Calculated properties

r2SCAN with independent particles and G0W0's gap, at long wavelengths predicts that Ta$_2$O$_3$Cl$_3$ in No. 38 (gap: G0W0, wavelength: 419, thickness: 500) has a n(0) (IPA) of 1.88 and a zero-frequency birefringence at the independent-particle level of 0.171.